Crystal & Space group & Functional & Remark & Result \\
\hline
Ca₃SnTe₄ & No. 221 & r2SCAN+rVV10 & - & unit cell volume 255.0 Å³; number of atoms in the cell 8 \\
cubic strontium ferrate(IV) & - & BEEF-vdW & - & unit cell volume 57.75 Å³; number of atoms in the cell 5; volume per atom 11.55 Å³ \\
Ag4In2SnSb & Pm & HSE06 & - & unit cell volume 177.8 Å³; number of atoms in the cell 8 \\
MgCdZn₂S₃Se & No. 8 & LDA & - & unit cell volume 341.9 Å³; number of formula units Z 2; volume per atom 21.37 Å³ \\
Sn₂ZrTiO₄S₂ & No. 107 & PBE & - & unit cell volume 354.8 Å³; number of formula units Z 2 \\
Mg2Zn3S4Te & R3m & MACE-MPA-0 (machine-learned potential) & - & unit cell volume (hexagonal axes) 698.2 Å³; number of formula units Z 3 \\
LaIr₂GeSi & No. 107 & AM05 & - & unit cell volume 177.1 Å³; number of formula units Z 2; volume per atom 17.71 Å³ \\
PtI2Br2 & Cmmm & rev-vdW-DF2 & - & unit cell volume (10 atoms) 304.6 Å³ \\
alpha-germanium monotelluride & - & PET-OMat-S (machine-learned potential) & - & unit cell volume (hexagonal axes) 170.0 Å³; number of formula units Z 3 \\
FePtNi₂ & No. 10 & PBE & - & unit cell volume 50.28 Å³; number of formula units Z 1; volume per atom 12.57 Å³ \\
RuIn3 & P42/mnm & optB88-vdW & - & unit cell volume (Z = 4) 368.5 Å³ \\
Cs₁₂FeIr₃F₂₈ & No. 71 & HSE06 & - & unit cell volume 1904 Å³; number of formula units Z 2 \\
InGaSb₂Se₂Te₄ & No. 6 & rev-vdW-DF2 & - & unit cell volume 586.2 Å³; number of formula units Z 2; volume per atom 29.31 Å³ \\
CaGaGeH & P3m1 & LDA & - & unit cell volume (Z = 1) 65.18 Å³; volume per atom 16.29 Å³ \\
W₂Co₃Si Laves phase & - & r2SCAN & - & unit cell volume 141.8 Å³; number of atoms in the cell 12 \\
ScAt3 & Cmcm & PET-MAD-S 1.6+D3(BJ) (machine-learned potential) & doubtful: it relaxed to a cell whose proportions differ from the given one's by over 8% & unit cell volume 574.4 Å³; number of atoms in the cell 16 \\
K4HfCS6 & Imm2 & SevenNet-l3i5 (machine-learned potential) & - & unit cell volume (24 atoms) 706.0 Å³; volume per atom 29.42 Å³ \\
GaAl₂As₂Sb & No. 119 & LDA & - & unit cell volume (12 atoms) 290.4 Å³; volume per atom 24.20 Å³ \\
BaMgCdSe3 & Cmcm & r2SCAN+rVV10 & - & unit cell volume (24 atoms) 632.9 Å³; volume per atom 26.37 Å³ \\
Mn₂Ga₃ & No. 83 & r2SCAN & - & unit cell volume 144.2 Å³; number of atoms in the cell 10; volume per atom 14.42 Å³ \\
SrGa2P2 & R-3m & CAM-B3LYP & - & unit cell volume (hexagonal axes) 338.3 Å³; number of atoms in the cell 15; volume per atom 22.56 Å³ \\
SbAlCl₆ & No. 12 & HSE06+D3 & - & unit cell volume (32 atoms) 1031 Å³ \\
PrCrThN3 & Imm2 & r2SCAN+rVV10 & - & unit cell volume (12 atoms) 174.4 Å³; volume per atom 14.53 Å³ \\
ZrNi₂Cu₃ & No. 191 & PET-OMat-S (machine-learned potential) & - & unit cell volume (Z = 1) 80.50 Å³ \\
W₄Mo & No. 139 & EAM (force field) & - & unit cell volume 158.7 Å³; number of formula units Z 2 \\
Ru3Au5 & Pmmn & r2SCAN & - & unit cell volume 770.4 Å³; number of atoms in the cell 48 \\
VTaNb & I4mm & HSE06 & - & unit cell volume (6 atoms) 98.31 Å³ \\
Si₃CSn₂ & No. 156 & PBE & - & unit cell volume (Z = 1) 132.1 Å³ \\
Mg5B4 & P-6m2 & r2SCAN & - & unit cell volume 985.0 Å³; number of atoms in the cell 72; volume per atom 13.68 Å³ \\
Lu₂ReSi₃ & No. 194 & r2SCAN & - & unit cell volume (Z = 2) 198.7 Å³ \\
TiPd2CoSi4 & Pm & PBEsol & - & unit cell volume (8 atoms) 108.5 Å³ \\
CsUAuSe₃ & No. 63 & PBEsol & - & unit cell volume (Z = 4) 688.2 Å³; volume per atom 28.67 Å³ \\